Calculated properties

## TeSe (P3_121)
optB86b-vdW results
E_chain − E_bulk per unit length (free chain vs. most stable solid): 219 meV/Å